Zr2NiPd (space group Amm2) by r²SCAN => bulk modulus 148 GPa
spinel manganese gallate by r²SCAN+U => bulk modulus 185 GPa
CaRhN (space group P4_2/mmc) by PET-OMAD-S (machine-learned potential) => bulk modulus 99 GPa
Pd3Se8 (space group R-3) by r²SCAN => bulk modulus 62 GPa
VFeF6 (space group R-3) by HSE12 => bulk modulus 24 GPa
AcAgOSe (space group P4/nmm) by LDA => bulk modulus 80 GPa
double perovskite Cs2NaScF6 by r²SCAN+rVV10 => bulk modulus 45 GPa
MgPd3P (space group P2_1/m) by PBEsol => bulk modulus 128 GPa
Ni2PtTe6 (space group C2/m) by r²SCAN+rVV10 => bulk modulus 56 GPa
Cr3Si-type Mo3Os by r²SCAN => bulk modulus 305 GPa
Cr3Se2S2 (space group C2/m) by r²SCAN => bulk modulus 74 GPa
CuAg2Se (space group C2/m) by MACE-MPA-0 (machine-learned potential) => bulk modulus 60 GPa
Mn2HfSnO6 (space group R3) by r²SCAN+U => bulk modulus 185 GPa
La2Au4InGa3 (space group P-4m2) by r²SCAN => bulk modulus 97 GPa
Mg2HgO3 (space group Cmcm) by PBEsol => bulk modulus 143 GPa
LaCuTeS (space group P2_1/c) by r²SCAN => bulk modulus 65 GPa
Cu7Zn4Al (space group P-1) by r²SCAN => bulk modulus 138 GPa
CuIr2Te4 (space group Fd-3m) by r²SCAN => bulk modulus 87 GPa
LaScO3 (space group P63/mmc) by r²SCAN => bulk modulus 148 GPa
Zr5Ge2 (space group C2/c) by r²SCAN => bulk modulus 114 GPa
V2Ag3 (space group I4/mmm) by MACE-MPA-0 (machine-learned potential) => bulk modulus 107 GPa
CaLaMg6 (space group Amm2) by r²SCAN => bulk modulus 33 GPa
Nb4As3N (space group P6_3/mmc) by r²SCAN => bulk modulus 184 GPa
CaSc2Ni9 (space group R-3m) by r²SCAN => bulk modulus 151 GPa
Ca2ScPd4Ge3 (space group P-4m2) by MACE-MPA-0 (machine-learned potential) => bulk modulus 78 GPa
ZrRhAl (space group Pnma) by r²SCAN => bulk modulus 154 GPa
Sr3MgAl8 (space group R3m) by r²SCAN => bulk modulus 54 GPa
ScRuRhIn (space group Pmmm) by r²SCAN => bulk modulus 167 GPa
Sc2Bi (space group P4/nmm) by r²SCAN+rVV10 => bulk modulus 71 GPa
NbTi5C6 (space group P-3m1) by GFN1-xTB (tight binding) => bulk modulus 268 GPa
CoCuAl2 (space group Fm-3m) by PBEsol => bulk modulus 161 GPa
infinite-layer BaFeO2 by r²SCAN+U => bulk modulus 107 GPa